DFT results

With r²SCAN, we obtain for Hf3GeCN [P-3m1, No. 164] a N(EF) with SOC of 0.27 per eV per atom. Calculations on YRuSb2 [P4/nmm, No. 129] with r²SCAN yield a N(EF) with SOC of 0.32 per eV per atom. Calculations on ZrPt6Al [P4/mmm] with r²SCAN yield a N(EF) with SOC of 0.49 per eV per atom and a cohesive energy with SOC of 5.91 eV/atom. With r²SCAN, we obtain for Y2MgAu4Al3 [P-4m2, No. 115] a N(EF) with SOC of 0.49 per eV per atom. With r²SCAN, we obtain for Sr2CdZn4Sn3 [P-4m2, No. 115] a N(EF) with SOC of 0.28 per eV per atom. With r²SCAN, we obtain for Hf4Mn3Rh [P2/m, No. 10] a N(EF) with SOC of 0.75 per eV per atom and a cohesive energy with SOC of 5.13 eV/atom. Calculations on Ni3Bi2S2 [C2/m] with r²SCAN yield a N(EF) with SOC of 0.39 per eV per atom.